[PET-OMat-S+D3(BJ) (machine-learned potential)] villiaumite (sodium fluoride), -3% [110] uniaxial strain: energy relative to the unstrained structure = 2.836 meV atom⁻¹, uniaxial normal stress (compression negative) = -2.486 GPa
[PET-MAD-S 1.6+D3(BJ) (machine-learned potential)] ScInGaN3 (P3m1), +1.5% biaxial strain in the (0001) plane: energy relative to the unstrained structure = 7.490 meV atom⁻¹, average of the two in-plane principal stresses (tension taken as positive) = 7.123 GPa
[WC] α-quartz silica (#152), ε_biax = +1% in the (0001) plane, all other strains zero: energy relative to the unstrained structure = 0.561 meV atom⁻¹, average of the two in-plane principal stresses (tension taken as positive) = 0.848 GPa
[SevenNet-0 (machine-learned potential)] titanium monosulfide (TiS) (#194), +3% [11-20] uniaxial strain: energy relative to the unstrained structure = 4.828 meV atom⁻¹, uniaxial normal stress (compression negative) = 3.344 GPa